Computed values

triclinic Rb2IBr8 (space group P-1, No. 2) by r²SCAN+rVV10 → hole mass (at 10° from [101]) 3.8 m_e, hole mass (at 14° from b) 14 m_e, hole mass (at 25° from [10−1]) 20 m_e